Computed values

Crystal, Symmetry, Theory, "Mean free path of electrons at 300 K in r2SCAN, with any correction for spin-orbit coupling [nm]", "Phonon-limited resistivity at 300 K in r2SCAN, with any correction for spin-orbit coupling [μΩ cm]"
SrGaGe, No. 194, "phonons alone in r²SCAN, at 300 K", 3.0, 105.36